* CaInSnBi [#47]: r²SCAN+rVV10 energy above hull 67 meV/atom, cohesive energy 3.15 eV/atom, states at Fermi level 0.45 per eV per atom, unenhanced Sommerfeld coefficient 4.20 mJ/(mol K²), density 7.28 g/cm³, formation energy with spin-orbit coupling -0.427 eV/atom
* Pt2VSe6 [P21/m]: r²SCAN+rVV10 energy above hull 60 meV/atom, cohesive energy 4.23 eV/atom, states at Fermi level 0.16 per eV per atom, unenhanced Sommerfeld coefficient 3.42 mJ/(mol K²), density 7.64 g/cm³, formation energy with spin-orbit coupling -0.517 eV/atom